Calculated properties

| Compound | Space group | Method | Result |
|---|---|---|---|
| Fe2Sc4O9 | P-3c1 | r2SCAN+U | enthalpy of formation -3.14 eV/atom |
| CsNaS | P4/nmm | HSE06 hybrid DFT | optical permittivity ε_opt 3.55; refractive index (RI) 1.88; birefringence 0.007; reflectivity below the band gap 0.094; electronic contribution to the polarizability 9.71 Å³ per formula unit |
| Sr3Pd8Bi | R3m | r2SCAN meta-GGA | volume-normalised absorption cross-section of a small spherical particle in water over 400–700 nm 17 μm²/μm³; volume-normalised absorption cross-section of a small spherical particle in water over 700–1350 nm 5.6 μm²/μm³ |
| LaPd6Au | P4/mmm | r2SCAN meta-GGA | interband contribution to ε2 at 0.5 eV 41; interband contribution to ε2 at 0.75 eV 24; interband contribution to ε2 at 1 eV 27; interband contribution to ε2 at 1.25 eV 26; interband contribution to ε2 at 1.5 eV 23; interband contribution to ε2 at 2 eV 15 |
| Ti3Ni4Sb4 | I-42m | HSE06 hybrid DFT | calculated band gap 0.82 eV |
| Mg6CdIn | P-6m2 | r2SCAN meta-GGA | mean Mg Bader volume 10.4 Å^3; mean Cd Bader volume 55.5 Å^3; mean In Bader volume 56.5 Å^3 |
| Ga7AlP4As4 | R3m | r2SCAN meta-GGA | hole effective mass (harmonic mean over directions) 0.201 m₀ |
| Zn2(BO3)(OH) | P21 | r2SCAN meta-GGA | Zn 3d orbital occupancy per atom 9.9; barycentre of the filled part of the Zn 3d band referenced to the valence band edge Ev -3.96 eV; H 1s orbital occupancy per atom 0.3; barycentre of the filled part of the H 1s band referenced to the valence band edge Ev -5.84 eV; B 2p orbital occupancy per atom 1.0; barycentre of the filled part of the B 2p band referenced to the valence band edge Ev -4.51 eV |